First-principles data

According to r2SCAN, blue gold (AuIn2) has a conventional cell volume of 283.4 Å³ and a number of formula units Z of 4.
According to PET-MAD-S 1.6 (machine-learned potential), GaAl4As5 in Cm has a conventional cell volume (20 atoms) of 458.1 Å³.
At the r2SCAN level, Sn7Si5 in Cm shows a conventional cell volume of 678.5 Å³, a number of formula units Z of 2 and a volume per atom of 28.27 Å³.
At the rev-vdW-DF2 level, MgAl2Se4 in I-42m shows a conventional cell volume (Z = 2) of 351.2 Å³.
According to PBEsol, NiPdSi2 in P4mm has a conventional cell volume (4 atoms) of 50.75 Å³ and a volume per atom of 12.69 Å³.
According to PBEsol, niobium(V) oxide (Nb2O5) in Pbam has a conventional cell volume of 240.8 Å³, a number of formula units Z of 2 and a volume per atom of 17.20 Å³.
According to HSE06, Mg4ZnSe5 in Cmc21 has a conventional cell volume (40 atoms) of 1029 Å³ and a volume per atom of 25.73 Å³.
At the PBEsol level, ZrCuPb2 in P4/nmm shows a conventional cell volume (Z = 2) of 169.1 Å³.
According to PBEsol, TiTa5C6 in P-3m1 has a conventional cell volume (Z = 1) of 129.7 Å³.
According to PBEsol, Co2NiIrAl4 in Pmm2 has a conventional cell volume (Z = 1) of 96.11 Å³ and a volume per atom of 12.01 Å³.
According to LDA, mercury(I) bromide (HgBr) in I4/mmm has a conventional cell volume of 220.9 Å³, a number of atoms in the cell of 8 and a volume per atom of 27.61 Å³.
At the r2SCAN+rVV10 level, C5H9N2O8Tm in C2221 shows a conventional cell volume of 989.0 Å³, a number of formula units Z of 4 and a volume per atom of 9.890 Å³.
At the r2SCAN level, Ta3TiW4 in P4/mmm shows a conventional cell volume (Z = 1) of 132.6 Å³.
At the r2SCAN+rVV10 level, Tl4Hg3O4 in P2/m shows a conventional cell volume (Z = 1) of 245.6 Å³.
At the PBEsol level, FeCoB2 in Amm2 shows a conventional cell volume of 61.62 Å³, a number of atoms in the cell of 8 and a volume per atom of 7.703 Å³.
According to HSE12, HfCrC in P3m1 has a conventional cell volume (Z = 1) of 42.24 Å³.